melt-quenched amorphous Fe59Cr25Si5B11 (at.%)
functional: r2SCAN meta-GGA
remark: a learned potential made the glass
density: 6.969 g/cm^3
mean coordination number ⟨r⟩: 12.305
average bond distance: 2.549 Å
ΔE_form: 0.165 eV/atom

BaMgCu2V2O8 [P-3, no. 147]
functional: DFT (PBEsol)
V/N: 12.2 Å^3/atom

CaMg2Sn2 [I4/mmm, no. 139]
functional: r2SCAN meta-GGA
stiffness coefficient c11: 77.8 GPa
stiffness coefficient c12: 18.8 GPa
stiffness coefficient c13: 27.9 GPa
stiffness coefficient c33: 94.6 GPa
stiffness coefficient c44: 1.8 GPa
stiffness coefficient c66: 11.1 GPa

Ir6ZnAl5 [Cmmm]
functional: PET-MAD-S 1.6 (machine-learned potential)
lowest optical phonon frequency at Γ (imaginary shown as negative): 99.04 cm^-1